Computed values

formula; space group; method; result
NbNi5Zn2; I4/mmm; r2SCAN; "rigidity modulus 90.2 GPa; modulus of elasticity 235 GPa; Poisson coefficient 0.30; mass per unit volume 9.08 g/cm^3; inverse volume compressibility 195 GPa; universal anisotropy index A^U 0.83"
KInO; C2/m; r2SCAN+rVV10; "rigidity modulus 17 GPa; modulus of elasticity 43 GPa"